With DFT-PBEsol, we obtain for orthorhombic Ni5Pd4Fe2Mn (Pmm2) a cell volume V of 147.3 Å³ and a number of atoms in the cell of 12.
With DFT-r2SCAN, we obtain for rhombohedral Ni9Ti2Si (R-3m) a cell volume V (hexagonal axes, Z = 3) of 397.8 Å³ and a volume per atom of 11.05 Å³.
With r²SCAN+rVV10, we obtain for trigonal SbP2Se3Cl3 (P31m) a cell volume V of 268.8 Å³ and a number of atoms in the cell of 9.
With DFT-HSE06, we obtain for tetragonal MnCdGe (P4/nmm) a cell volume V of 117.4 Å³ and a number of atoms in the cell of 6.
With DFT (LDA), we obtain for trigonal Hf6C (P-31m) a cell volume V of 131.8 Å³, a number of formula units Z of 1 and a volume per atom of 18.83 Å³.
With DFT-r2SCAN, we obtain for orthorhombic NiScMg (Cmcm) a cell volume V (12 atoms) of 208.6 Å³ and a volume per atom of 17.38 Å³.
Calculations on trigonal Cu2Mg2Ba3As4 (P-3m1) with DFT-HSE06 yield a cell volume V (Z = 1) of 285.5 Å³.
Calculations on triclinic ZnBe2B2O6 (P-1) with r²SCAN+rVV10 yield a cell volume V (11 atoms) of 91.30 Å³.
Calculations on monoclinic Zn2MgSrBa2Se6 (C2/m) with DFT-PBEsol yield a cell volume V of 641.4 Å³ and a number of atoms in the cell of 24.
With DFT-r2SCAN, we obtain for rhombohedral In3PbRb3O8 (R-3m) a cell volume V (hexagonal axes, 45 atoms) of 748.3 Å³.
With r²SCAN+rVV10, we obtain for wurtz-kesterite ZnLi2GeSe4 a cell volume V of 368.8 Å³ and a number of atoms in the cell of 16.
With DFT-r2SCAN, we obtain for tetragonal Co4WTa5 (P4/mmm) (remark: doubtful: a missing or small moment may come from starting with too little spin, or none) a cell volume V of 145.7 Å³, a number of atoms in the cell of 10 and a volume per atom of 14.57 Å³.